| Compound | Symmetry | Functional | Hole effective mass in the ab plane [m_e] | Hole effective mass along c [m_e] |
|---|---|---|---|---|
| C6H12PON3 | R3m | r2SCAN+rVV10 | 2.3 | 3.4 |